Simulation summary

- TaCu6Ga6 (Immm): GGA-PBEsol heat of formation -0.1 eV atom⁻¹
- K<sub>2</sub>Na<sub>2</sub>SiCN<sub>4</sub> (Cm, No. 8): PET-OMat-S (machine-learned potential) heat of formation -0.3 eV atom⁻¹
- Ti<sub>2</sub>Tc<sub>3</sub> (I4/mmm, No. 139): r²SCAN heat of formation -0.5 eV atom⁻¹
- KAgMgCl4 (P21/m): r2SCAN+rVV10 heat of formation -1.7 eV atom⁻¹
- Ta<sub>4</sub>NiGa (P4/nbm, No. 125): r²SCAN heat of formation -0.3 eV atom⁻¹
- Ru<sub>3</sub>Pd<sub>3</sub>Ge<sub>2</sub>Si (Amm2, No. 38): r²SCAN heat of formation -0.3 eV atom⁻¹
- Y<sub>7</sub>Ir<sub>6</sub> (I4/mmm, No. 139): r²SCAN heat of formation -0.8 eV atom⁻¹
- NaPd<sub>5</sub>Si<sub>2</sub> (I4/mmm, No. 139): r²SCAN heat of formation -0.4 eV atom⁻¹